DFT results

With HSE06, we obtain for TaW2MoAs4 (Amm2) a unit-cell volume (Z = 2) of 258.8 Å³.
Calculations on RbAc2US6 (R3, rhombohedral) with r2SCAN+rVV10 yield a volume of the unit cell (hexagonal axes) of 937.5 Å³, a number of formula units Z of 3 and a volume per atom of 31.25 Å³.
Calculations on Zr2RhAu6 (C2/m) with r2SCAN yield a conventional cell volume of 320.6 Å³, a number of atoms in the cell of 18 and a volume per atom of 17.81 Å³.
With r2SCAN, we obtain for Be12SiB6 (Pmm2, orthorhombic) a cell volume of 150.1 Å³ and a number of formula units Z of 1.
With MACE-MPA-0+D3(BJ) (machine-learned potential), we obtain for CsKTe (F-43m) a conventional cell volume of 609.3 Å³ and a number of formula units Z of 4.
With r2SCAN, we obtain for CoB2 (Pnma) a volume of the conventional unit cell (Z = 4) of 97.68 Å³.
With LDA, we obtain for SnC (P63/mmc) a volume of the unit cell (Z = 2) of 88.56 Å³.
With PBEsol, we obtain for L12 Pd3Pt (Pm-3m) a conventional cell volume (4 atoms) of 58.60 Å³.
Calculations on Tl3CrF6 (P21/c) with r2SCAN+U yield a unit cell volume of 362.0 Å³ and a number of formula units Z of 2.
Calculations on HfZr7Fe2Ni2As4 (Cm) with PBEsol yield a unit-cell volume of 548.3 Å³ and a number of formula units Z of 2.
With PBE, we obtain for TmCoAs (P6_3/mmc, hexagonal) a unit cell volume (12 atoms) of 212.3 Å³.
With PET-OMat-S (machine-learned potential), we obtain for Cd2Zn5S4Se3 (R3m, rhombohedral) a volume of the conventional unit cell (hexagonal axes, Z = 3) of 977.2 Å³.
With PBEsol, we obtain for Os4GaSi3 (P4/mmm, tetragonal) a cell volume (Z = 1) of 103.1 Å³.
With PBE0, we obtain for In2Ga3P4Sb (R3m, rhombohedral) a conventional cell volume (hexagonal axes) of 722.4 Å³, a number of formula units Z of 3 and a volume per atom of 24.08 Å³.
Calculations on Ti7N8 (P-43m, cubic) with PBEsol yield a volume of the conventional unit cell (Z = 4) of 588.6 Å³.
Calculations on Ti3FeCo2 (P-3m1, trigonal) with r2SCAN yield a cell volume (Z = 1) of 79.74 Å³.